Calculated properties

Formula, Space group, System, Theory, Cleavage energy [J/m²]
monoclinic PtSnS₂Se₂, "Pm, no. 6", "ultrathin sheet, 2 layers", PBE+D3(BJ), 0.48
orthorhombic Sb₂Se₃, "Pnma, no. 62", "ultrathin sheet, 1 layer", PBE+D3(BJ), 0.55